Within DFT-r2SCAN, tetragonal ScZr2Ir3 (space group P4/mmm) is found to have a Bader volume averaged over Sc sites of 9.8 Å^3, a Bader volume averaged over Zr sites of 12.4 Å^3 and a Bader volume averaged over Ir sites of 23.4 Å^3.
trigonal NiMn2O6 (0001) (space group P-31m) (Ni-terminated, with 3 O beneath) was studied in DFT-r2SCAN, where its workfunction equals 5.32 eV.